hexagonal CaLa2Ga6 (#191) | r2SCAN | net moment: 0.00 μB/formula unit
cubic InRh2S4 (#227) | r2SCAN | total magnetic moment per formula unit: 0.00 μB
monoclinic MnAg8Cu2 (#12) | PBEsol (remark: another spin order may be lower) | magnetic moment: 4.09 μB per formula unit
tetragonal TiNb3Zn (#107) | r2SCAN | magnetic moment: 0.00 μB/formula unit
rhombohedral Co3Fe2TiO8 (#166) | r2SCAN | magnetic moment: 1.00 μB/formula unit
Sr11Lu24MgO48 (Imm2) | r2SCAN | magnetic moment: 0.00 μB per formula unit
cubic Lu6Mn23 (#225) | r2SCAN | net magnetic moment: 34.61 μB/formula unit
rhombohedral Li8HfO6 (#148) | HSE06 | magnetic moment: 0.00 μB/formula unit
trigonal VHf2S3Se3 (#156) | PBEsol (remark: another spin order may be lower) | total magnetic moment: 1.05 μB/formula unit
orthorhombic Fr2NpO3 (#36) | r2SCAN+U | net moment per formula unit: 3.0 μB
tetragonal FeCo3Zn4 (#123) | r2SCAN (remark: another spin order may be lower) | total spin moment: 6.67 μB/formula unit
Ga3SbAs2 (C2221) | r2SCAN+rVV10 | total magnetic moment: 0.00 μB per formula unit
hexagonal La3FeInS7 (#173) | r2SCAN | magnetic moment per formula unit: 0.00 μB
hexagonal Ti4SiN2 (#194) | r2SCAN | magnetic moment: 0.00 μB/formula unit
monoclinic CoTaTe2 (#14) | PBE | total spin moment per formula unit: 0.00 μB
LiMgPdSn-type MnFeCoGa | OFR2 (remark: other calculations of this phase find no net moment) | net magnetic moment: 4.84 μB per formula unit